When CaGe$_{3}$S$_{4}$ in Pm, #6 is calculated with GW (G0W0 from r2SCAN), the calculated minimum direct band gap is 1.082 eV.
When the 4H-SiC/Pr$_{0.5}$Zr$_{0.5}$O$_{1.07}$N$_{0.46}$ interface is calculated with r2SCAN with hybrid band edges (remark: a learned potential made the glass; 4f levels left out), the hole injection barrier is 0.676 eV.